trigonal CuAu₂NiIn (space group P3m1) by SevenNet-0 (machine-learned potential) => unit cell volume 89.97 Å³, number of formula units Z 1, volume per atom 17.99 Å³
orthorhombic Sr₂HfO₄ (space group Pbam) by SevenNet-l3i5+D3(BJ) (machine-learned potential) => cell volume 207.4 Å³, number of formula units Z 2
monoclinic TaNbGa₂ (space group Pm) by PET-MAD-S 1.6 (machine-learned potential) => unit cell volume 65.64 Å³, number of formula units Z 1, volume per atom 16.41 Å³
Si2O3S (space group C2) by rev-vdW-DF2 => unit cell volume 195.7 Å³, number of formula units Z 2, volume per atom 16.31 Å³
r-BN by r2SCAN+rVV10 => conventional cell volume (hexagonal axes) 52.48 Å³, number of atoms in the cell 6
rhombohedral CdCl₂ (space group R3̄m) by DFT (LDA) => cell volume V (hexagonal axes) 208.0 Å³, number of formula units Z 3, volume per atom 23.11 Å³
khatyrkite (Al₂Cu) by EAM (force field) => unit-cell volume (Z = 4) 189.0 Å³
triclinic Ba₂GaO₃ (space group P1̄) by DFT (r2SCAN) => cell volume 475.9 Å³, number of formula units Z 4
monoclinic AsS (space group C2/c) by rev-vdW-DF2 => cell volume (Z = 16) 795.0 Å³, volume per atom 24.84 Å³
monoclinic Zr₄Te₅S₃ (space group Cm) by rVV10 => cell volume V 694.0 Å³, number of formula units Z 2
Cs2NaZrBr6 (space group Fm-3m) by r2SCAN+rVV10 => volume of the unit cell 1355 Å³, number of atoms in the cell 40, volume per atom 33.88 Å³
monoclinic La₂Ni₂Cu₃ (space group C2/m) by DFT (r2SCAN) => unit cell volume (14 atoms) 246.7 Å³
orthorhombic YNiSnH (space group Pnma) by DFT-PBE => unit-cell volume (Z = 4) 251.5 Å³
GaBPAs (space group P3m1) by r2SCAN+D4 => conventional cell volume 66.83 Å³, number of atoms in the cell 4
Mg3Mn2N4 (space group Cm) by DFT (r2SCAN) => conventional cell volume (Z = 2) 188.3 Å³
FeCo3PtNi3 (space group P4mm) by DFT-PBE => unit cell volume (8 atoms) 93.32 Å³
rhombohedral Sc₂InSe (space group R3̄m) by r2SCAN+SOC => unit cell volume (hexagonal axes) 268.7 Å³, number of formula units Z 3
orthorhombic Pd₂NiCd (space group Pmm2) by DFT (LDA) => unit cell volume 56.26 Å³, number of atoms in the cell 4
hexagonal W₂CO₂ (space group P6̄m2) by DFT (r2SCAN) => unit cell volume 113.5 Å³, number of formula units Z 2
BaIr (space group P63/mmc) by TM => conventional cell volume 118.1 Å³, number of formula units Z 2
cubic NbWMo₂ (space group Fm3̄m) by DFT-PBE => volume of the conventional unit cell 263.1 Å³, number of atoms in the cell 16, volume per atom 16.44 Å³
orthorhombic TiNb₆Pb (space group Amm2) by DFT (r2SCAN) => cell volume V 297.5 Å³, number of formula units Z 2
tetragonal Ra₂TeF₂ (space group P4/mmm) by r2SCANh => unit-cell volume (Z = 2) 293.4 Å³
cubic RhAsTe (space group P2₁3) by DFT (r2SCAN) => cell volume 238.6 Å³, number of formula units Z 4
trigonal InGa₃Se₃S (space group P3m1) by PBE+D3(BJ) => volume of the conventional unit cell 199.9 Å³, number of formula units Z 1
β-Ag2Te (space group P21/c) by DFT (r2SCAN) => volume of the conventional unit cell 276.6 Å³, number of atoms in the cell 12
Co2NiSi6 (space group P-3m1) by DFT-PBEsol => conventional cell volume (9 atoms) 113.3 Å³
Sc2Sb2S3Te3 (space group Cm) by PBE+D3(BJ) => unit-cell volume (20 atoms) 533.1 Å³, volume per atom 26.66 Å³
BaS3 (space group P-421m) by DFT-PBEsol => volume of the unit cell 190.4 Å³, number of atoms in the cell 8, volume per atom 23.79 Å³
rhombohedral AgNbS₃ (space group R3c) by DFT (r2SCAN) => cell volume V (hexagonal axes) 619.8 Å³, number of atoms in the cell 30, volume per atom 20.66 Å³
tetragonal Ta₃AuZn₂ (space group P4/mmm) by r2SCAN-L => volume of the unit cell 98.53 Å³, number of formula units Z 1
tetragonal ThPb₂ (space group P4/nmm) by PET-OMat-S (machine-learned potential) => volume of the unit cell (Z = 2) 189.0 Å³